Simulation summary

KTlCl2 in R3m, #160, (11-20)-oriented surface, 10.8 Å thin film by HSE06 hybrid DFT -> mean distance to the nearest neighbour 3.032 Å, distance between the film's outermost nuclei 9.100 Å, shortest distance between two atoms 2.870 Å
CrCoB in Fmmm, (110) surface, 3.5 Å film by r2SCAN meta-GGA (remark: doubtful) -> mean distance to the nearest neighbour 1.990 Å, distance between the film's outermost nuclei 2.960 Å, shortest distance between two atoms 1.842 Å
Ti2Sn3SSe9 in Cm, #8, two-dimensional structure, 2 ML by rVV10 -> mean distance to the nearest neighbour 2.618 Å, height between the outermost atoms 9.675 Å, mean spacing of the layers 6.128 Å
CrPSiO in Pmc21, spins 90° spiral by DFT (PBEsol) -> mean distance to the nearest neighbour 1.977 Å
KAlSTe in I212121, #24, in the AgAlSTe lattice by DFT (PBEsol) -> mean distance to the nearest neighbour 2.407 Å, mean distance from the K site to its 4 nearest neighbours 2.860 Å
SrMgGa4 in P6/mmm, (10-10) surface, 11.8 Å film by r2SCAN meta-GGA -> mean distance to the nearest neighbour 2.772 Å, distance between the film's outermost nuclei 10.36 Å, shortest distance between two atoms 2.566 Å
Mn3Fe3Co2Ni2 in P4mm, #99, biaxially strained by -2.25% in the (001) plane, cell otherwise fixed by DFT (PBEsol) (remark: doubtful) -> mean distance to the nearest neighbour 2.380 Å, shortest distance from Ni to its first shell of neighbours 2.380 Å, longest distance from Ni to its first shell of neighbours 2.468 Å
Hf2Ga in I4/mcm, #140 by r2SCAN meta-GGA -> mean distance to the nearest neighbour 2.774 Å, lattice constant a 6.662 Å, lattice constant c 5.265 Å, mean distance from Ga to its 10 nearest neighbours 2.803 Å [experiment: a = 6.686, c = 5.295 Å (Al2Cu type)]
ordered PbSe0.75Te0.25 in Imm2, #44, (100)-oriented surface, 12.4 Å thin film by DFT (PBEsol) -> mean distance to the nearest neighbour 2.920 Å, distance between the film's outermost nuclei 9.868 Å, shortest distance between two atoms 2.853 Å
rock salt indium monoselenide, under biaxial strain of +2.25% in the (001) plane by r2SCAN meta-GGA (remark: doubtful: the k-mesh, or the interpolation on it, may be too coarse) -> mean distance to the nearest neighbour 2.857 Å, shortest distance from Se to its first shell of neighbours 2.857 Å, strain normal to the (001) plane -2.533 %
Sr2AgAl in Fm-3m, #225, in the Sr2AgZn lattice by r2SCAN meta-GGA -> mean distance to the nearest neighbour 3.370 Å, mean distance from the Al site to its 8 nearest neighbours 3.370 Å
PdZn5 in Amm2, (010) surface, 8.4 Å film by r2SCAN meta-GGA -> mean distance to the nearest neighbour 2.528 Å, distance between the film's outermost nuclei 7.471 Å, shortest distance between two atoms 2.402 Å
CrB-type VB in Cmcm, -4.5% uniaxial strain along [010], other dimensions held by r2SCAN meta-GGA -> mean distance to the nearest neighbour 1.993 Å, shortest distance from V to its first shell of neighbours 2.210 Å, longest distance from V to its first shell of neighbours 2.216 Å
tetragonal YNbO4 in I41/a, (001) surface, 8.2 Å film by HSE06 hybrid DFT -> mean distance to the nearest neighbour 1.918 Å, distance between the film's outermost nuclei 7.311 Å, shortest distance between two atoms 1.818 Å
Mg2SnGeN4 in Pmn21, #31, uniaxial ε_[100] = -1.5%, ε_⊥ = 0 by r2SCAN meta-GGA -> mean distance to the nearest neighbour 1.931 Å, shortest distance from Ge to its first shell of neighbours 1.855 Å, longest distance from Ge to its first shell of neighbours 1.871 Å
KSePS in Cc, on the lattice of KSeAsS by DFT (PBEsol) -> mean distance to the nearest neighbour 2.384 Å, mean distance from the P site to its first shell of neighbours 2.049 Å